First-principles data

* triclinic AuTeCl8 (space group P-1): r2SCAN+rVV10 distance to the convex hull 5 meV/atom, E_coh 2.29 eV/atom, D_calc 3.63 g/cc, E_form (SOC) -0.614 eV/atom
* NaMnTeO6 (space group P-31c): r²SCAN distance to the convex hull 102 meV/atom, E_coh 4.04 eV/atom, D_calc 4.45 g/cc, E_form (SOC) -1.410 eV/atom
* trigonal Pa(SO4)2Cl (space group P-3m1): r²SCAN distance to the convex hull 0.0 meV/atom, E_coh 4.99 eV/atom, D_calc 4.39 g/cc, E_form (SOC) -1.973 eV/atom
* monoclinic barium thulium silver sulfide (Ba2TmAg5S6) (space group C2/m): r²SCAN (remark: 4f levels left out) distance to the convex hull 0.0 meV/atom, D_calc 6.04 g/cc
* hexagonal cesium erbium iodide (Cs3Er2I9) (space group P63/mmc): r2SCAN+rVV10 (remark: 4f levels left out) distance to the convex hull 0.0 meV/atom, D_calc 4.96 g/cc, E_form (SOC) -1.703 eV/atom
* monoclinic zinc manganese protactinium oxide (ZnMnPa2O8) (space group C2): r²SCAN distance to the convex hull 63 meV/atom, E_coh 6.32 eV/atom, D_calc 8.39 g/cc, E_form (SOC) -2.989 eV/atom
* MnV3O8 (space group C2): r2SCAN+U distance to the convex hull 90 meV/atom, D_calc 2.03 g/cc
* rhombohedral indium gallium plutonium bromide (In2GaPuBr6) (space group R3): r2SCAN+rVV10 distance to the convex hull 86 meV/atom, E_coh 3.21 eV/atom, D_calc 4.85 g/cc, E_form (SOC) -1.103 eV/atom
* La6FeSn2S14 (space group P3): r²SCAN distance to the convex hull 1 meV/atom, E_coh 5.15 eV/atom, D_calc 4.67 g/cc, E_form (SOC) -1.834 eV/atom [experiment: La3Fe0.5SnS7 (alloy, hexagonal, P63): density = 4.752 g/cm³ (calculated from lattice parameters)]
* Sr2SiS4 (space group P21/m): r²SCAN distance to the convex hull 0.0 meV/atom, E_coh 4.69 eV/atom, D_calc 3.19 g/cc [experiment: density = 3.23 g/cm³ (monoclinic, X-ray density)]
* monoclinic lanthanum gold tin telluride (LaAuSnTe3) (space group P21/m): r2SCAN+rVV10 distance to the convex hull 86 meV/atom, E_coh 4.00 eV/atom, D_calc 7.44 g/cc, E_form (SOC) -0.822 eV/atom
* tetragonal francium nickel fluoride (Fr2NiF4) (space group I4/mmm): r2SCAN+U distance to the convex hull 9 meV/atom, D_calc 7.02 g/cc, E_form (SOC) -2.652 eV/atom
* CsK3Tl2Cl6 (space group C2/m): r2SCAN+rVV10 distance to the convex hull 29 meV/atom, E_coh 3.25 eV/atom, D_calc 3.69 g/cc, E_form (SOC) -1.881 eV/atom
* orthorhombic SiP2 (space group Pnma): r2SCAN+rVV10 distance to the convex hull 18 meV/atom, E_coh 4.12 eV/atom, D_calc 2.42 g/cc
* triclinic NaCmI4 (space group P-1): r2SCAN+rVV10 distance to the convex hull 37 meV/atom, E_coh 3.32 eV/atom, D_calc 5.73 g/cc, total magnetic moment 0.00 μB per formula unit, E_form (SOC) -1.447 eV/atom
* monoclinic YPS4 (yttrium thiophosphate) (space group P21/c): r2SCAN+rVV10 distance to the convex hull 11 meV/atom, E_coh 4.59 eV/atom, D_calc 2.90 g/cc
* monoclinic potassium cerium hafnium sulfide (K2Ce2HfS6) (space group C2/m): r2SCAN+rVV10 distance to the convex hull 38 meV/atom, E_coh 5.27 eV/atom, D_calc 3.90 g/cc, E_form (SOC) -2.014 eV/atom
* triclinic C15H16N2S (space group P-1): r2SCAN+rVV10 distance to the convex hull 146 meV/atom, E_coh 4.92 eV/atom, D_calc 1.33 g/cc
* tetragonal actinium nickel oxide (Ac2NiO4) (space group I4/mmm): r2SCAN+U distance to the convex hull 0.0 meV/atom, D_calc 9.38 g/cc, E_form (SOC) -3.004 eV/atom
* Zr6CI12 (space group R-3): r2SCAN+rVV10 distance to the convex hull 0.0 meV/atom, E_coh 4.32 eV/atom, D_calc 5.60 g/cc, E_form (SOC) -1.096 eV/atom
* trigonal rubidium strontium dysprosium chloride (RbSrDyCl6) (space group P-31c): r2SCAN+rVV10 (remark: 4f levels left out) distance to the convex hull 53 meV/atom, D_calc 3.01 g/cc
* monoclinic calcium scandium telluride (CaSc2Te4) (space group P2/m): r2SCAN+rVV10 distance to the convex hull 19 meV/atom, E_coh 4.51 eV/atom, D_calc 4.88 g/cc, E_form (SOC) -1.552 eV/atom
* triclinic C8H16Ba2O14 (space group P-1): r2SCAN+rVV10 distance to the convex hull 88 meV/atom, E_coh 4.76 eV/atom, D_calc 2.63 g/cc
* cubic cadmium titanium oxide (Cd6TiO8) (space group Fm-3m): r²SCAN distance to the convex hull 52 meV/atom, E_coh 3.89 eV/atom, D_calc 7.02 g/cc